First-principles data

Task: estimate the TASK result for chalcopyrite CuBS2.
Answer: theoretical difference between the minimum direct gap and the fundamental gap with the TASK functional 0.00 eV

Task: estimate the TASK result for Zn2GeS4 (I-42m).
Answer: theoretical difference between the minimum direct gap and the fundamental gap with the TASK functional 0.20 eV

Task: estimate the TASK result for Ag3SbO4 (P4122).
Answer: theoretical difference between the minimum direct gap and the fundamental gap with the TASK functional 0.40 eV

Task: estimate the TASK result for YRhGeO5 (Pbam).
Answer: theoretical difference between the minimum direct gap and the fundamental gap with the TASK functional 0.00 eV

Task: estimate the TASK result for Rb2Na2TiO4 (I-42m).
Answer: theoretical difference between the minimum direct gap and the fundamental gap with the TASK functional 0.02 eV

Q: What does TASK give for Na2ZnSnO4 (P2/m)?
A: The theoretical difference between the minimum direct gap and the fundamental gap with the TASK functional is 0.03 eV.

Task: estimate the TASK result for Li2WS4 (I-42m).
Answer: theoretical difference between the minimum direct gap and the fundamental gap with the TASK functional 0.30 eV

Task: estimate the TASK result for Rb2Ge2O3 (R-3m).
Answer: theoretical difference between the minimum direct gap and the fundamental gap with the TASK functional 0.00 eV